Simulation summary

Hf4C3S (R-3m, no. 166) by DFT (r2SCAN) → Im ε_inter at ħω = 3 eV 7.0, Im ε_inter at ħω = 5 eV 9.4
AlCrSe3 (Cmc21), (010) surface, ending in Se over Se and Al by r²SCAN+rVV10 → surface energy 0.15 J/m2
Bi2NdO4Br (P4/mmm, no. 123), Bi antisite on the Nd site (Bi_{Nd}) by DD-RSH-CAM (remark: further charges may be stable; 4f levels left out) → (0/2+) thermodynamic transition level above the valence band edge 0.70 eV, (0/2+) thermodynamic transition level below the conduction band edge 1.97 eV
AgRhSnS4 (Imma) by DFT (r2SCAN) → EFG tensor eigenvalue Vzz for Ag 4.02 ×10²¹ V/m², electric field gradient asymmetry η at the silver nucleus 0.64, EFG tensor eigenvalue Vzz for Rh 1.54 ×10²¹ V/m², electric field gradient asymmetry η at the rhodium nucleus 0.52, EFG tensor eigenvalue Vzz for Sn -7.32 ×10²¹ V/m², electric field gradient asymmetry η at the tin nucleus 0.37
Ni17Lu2 (P63/mmc, no. 194) by DFT (r2SCAN) → calculated electronic band gap 0.00 eV
InBi3S6 (P21/m, no. 11) by r²SCAN+rVV10 → energy relative to the most stable decomposition products 21 meV atom⁻¹
CdGaON (Pca21), at 600 K by DFT (r2SCAN) → lattice component of thermal conductivity (κl) 6.3 W/mK, lattice thermal conductivity κl in the absence of isotopic disorder 6.4 W/mK, lattice thermal conductivity including grain-boundary scattering (100 nm grains) 4.0 W/mK, lattice heat diffusivity 2.2 mm²/s, CV/V 2.87 MJ/(m³ K), heat-capacity-weighted phonon–phonon linewidth in per cent of frequency 2.2
M-TaYO4, Co substitutional on Ta (Co_{Ta}) by hybrid DFT (HSE06) → (2−/1−) thermodynamic transition level above the valence band edge 1.81 eV, (2−/1−) thermodynamic transition level below the conduction band edge 3.91 eV, (3−/2−) thermodynamic transition level above the valence band edge 3.20 eV, (3−/2−) thermodynamic transition level below the conduction band edge 2.51 eV
Fr3LuP2O8 (P-3m1, no. 164), O vacancy (V_{O}), 2d site at (1/3, 2/3, 0.87) by r²SCAN with HSE06 band edges (remark: further charges may be stable) → zero-phonon line for electron capture in charge state +1 3.22 eV, lattice reorganization energy λ (e⁻ capture, initial q = +1) 1.74 eV, mean phonon energy ħω for electron capture at q = +1 68 meV, classical NMP barrier (e⁻ capture, initial charge state +1) 0.31 eV, peak emission energy Eem for electron capture at charge +1 (if radiative) 1.48 eV, spectral width of the emission at T = 300 K (e⁻ capture, initial q = +1) 0.87 eV
I-42d CuInSe2(110) on a F-43m CdTe(110) substrate by r²SCAN+rVV10 → work per unit area to separate the interface into two free surfaces 0.329 J/m2, shortest distance across the interface 2.70 angstrom, interfacial dipole energy 0.387 eV
C6H16Cl2N2 (P21/c, no. 14) by r²SCAN+rVV10 shifted to the HSE06 gap → lowest photon energy with direct absorption coefficient α_dir ≥ 1 μm⁻¹ 7.26 eV, calculated absorption onset relative to the band gap 0.24 eV, lowest photon energy with direct absorption coefficient α_dir ≥ 10 μm⁻¹ 7.45 eV, absorption coefficient at 589 nm from direct transitions 0.00 per μm, ideal solar cell efficiency η (thickness L = 0.5 μm, direct absorption) 0.0 %
HfP2S6 (Fdd2, no. 43) by r²SCAN+rVV10 shifted to the HSE06 gap → long-wavelength refractive index 2.30, clamped-ion dielectric permittivity ε(∞) 5.27, index of refraction at 589 nm 2.43, long-wavelength refractive-index anisotropy 0.199, Δn(589 nm) 0.248, νd 12
SnCu2 (P-3m1, no. 164) by PET-OMAD-S (machine-learned potential) (remark: doubtful) → average volume per atom 15.4 A^3/atom
CuMgBa (P-62m, no. 189) by DFT (r2SCAN) → nearest-neighbour bond length d(Mg–Cu) 2.83 angstrom, nearest-neighbour bond length d(Ba–Cu) 3.30 angstrom
Sn2La2Sr (P4/mbm, no. 127) by DFT (r2SCAN) (remark: metallic, and in good metals electrons carry most of the heat) → bulk/shear modulus ratio 1.50, longitudinal elastic wave velocity (vl) 3.92 km/s, transverse acoustic velocity 2.33 km/s, average sound speed v_avg 2.58 km/s, Debye temperature 236 K, glass limit of κ_lat 0.45 W/mK
BiPd4Sr2As3 (P-4m2, no. 115) by DFT (r2SCAN) → volume-normalized absorption cross section of a small nanosphere in water (400–700 nm) 30 μm²/μm³, volume-normalized absorption cross section of a small nanosphere in water (700–1350 nm) 6.0 μm²/μm³
Sr4AsP2 (I-42d, no. 122) by r²SCAN+rVV10 → L* value 52, redness (a*) 1, CIE b* -20, CIE 1976 a,b chroma 20
Zn2Ba2O2SeTe (P3m1, no. 156), (11-20) slab, thickness t = 6.3 Å by hybrid DFT (HSE06) → surface ionization energy 4.89 eV
BaAsF (C2/m, no. 12) by r²SCAN+rVV10 → real part of the dielectric function at 633 nm 6.1, imaginary part of the dielectric function at 633 nm 7.7
Fe3Ge (Pm-3m, no. 221), +2% axial strain in the [001] direction by DFT (LDA) → orbital moment m_orb of the most strongly magnetic element 0.078 Bohr magnetons, total energy per atom referenced to zero strain 1.032 meV atom⁻¹, uniaxial tensile stress (negative in compression) 2.136 GPa
MgAg4F6 (P4/mnc, no. 128) by DFT (r2SCAN) → silver 4d occupation number per atom 9.9, centroid of the occupied Ag 4d PDOS (E_VBM = 0) -1.04 eV, fluorine 2p occupation number per atom 5.7, centroid of the occupied F 2p PDOS (E_VBM = 0) -3.53 eV
ZrRhNaO4 (Imma, no. 74), Rh antisite on the Na site (Rh_{Na}) by r²SCAN with HSE06 band edges (remark: further charges may be stable) → ZPL (h⁺ capture at q = 0) 1.59 eV, reorganization energy for hole capture by the q = 0 defect 0.75 eV, mean phonon energy Eph for capture of a hole by the 0 charge state 36 meV, lower bound to the Huang-Rhys S factor for hole capture at a centre in charge state 0 20.7, classical hole capture barrier from the configuration coordinate diagram (initial charge 0) 0.24 eV, peak photon energy emitted if hole capture by the 0 charge state is radiative 0.85 eV
CaGaO(BO3) (Ccc2), at 300 K by DFT (r2SCAN) → grain-interior phonon thermal conductivity parallel to a at 100 nm grain size 2.3 W/mK, κL along b in a single 100 nm grain 2.1 W/mK, phonon thermal conductivity in the c direction inside one 100 nm grain 3.2 W/mK
NiCo2Fe (I4/mmm, no. 139) by DFT (r2SCAN) → E_form -0.03 eV atom⁻¹
AlInAg2Te4 (I-4, no. 82), Al vacancy (V_{Al}), Δμ at the growth limit of lowest defect ΔHf by r²SCAN+rVV10 with HSE06 band edges → energy of defect formation with the Fermi level at the gap centre 1.41 eV
PdSeO3 (P21/m), Pd vacancy by hybrid DFT (HSE06) → (2−/1−) thermodynamic transition level above the valence band edge 0.83 eV, (2−/1−) thermodynamic transition level below the conduction band edge 2.01 eV
Al8Mo (I4/mmm, no. 139) by PBEsol+DMFT → largest long-lived d-shell local moment in the paramagnetic state 0.131 Bohr magnetons, largest instantaneous d-electron local moment 1.724 Bohr magnetons, quasiparticle mass enhancement factor m*/mb 1.039
Zn4Mg5 (I4/mmm, no. 139), (100) slab, thickness t = 8.7 Å by DFT (r2SCAN) → surface energy 0.79 J/m2
AlIrNiMg (F-43m, no. 216) by DFT (r2SCAN) → R(450 nm) 50 %, R(550 nm) 55 %, R(633 nm) 62 %, R(650 nm) 63 %
CuC6N2H4SCl (Ima2, no. 46) by r²SCAN+rVV10 → avg. Bader vol. (Cu) 14.0 Å^3, avg. Bader vol. (C) 10.0 Å^3, avg. Bader vol. (N) 12.9 Å^3, avg. Bader vol. (H) 6.0 Å^3, avg. Bader vol. (S) 20.1 Å^3, avg. Bader vol. (Cl) 30.4 Å^3
CaGaB3O7 (Cmme) by DFT (r2SCAN) → EFG tensor eigenvalue Vzz for Ca -2.96 ×10²¹ V/m², electric field gradient asymmetry η at the calcium nucleus 0.95, absolute value of eQV_zz/h at the calcium nucleus 2.92 MHz, frequency of the uppermost Ca NQR line 0.565 MHz, EFG tensor eigenvalue Vzz for Ga -9.35 ×10²¹ V/m², electric field gradient asymmetry η at the gallium nucleus 0.72
Au10Pd2Sr (Fmmm, no. 69) by DFT (r2SCAN) → real part of the dielectric function at 633 nm -6.2, imaginary part of the dielectric function at 633 nm 14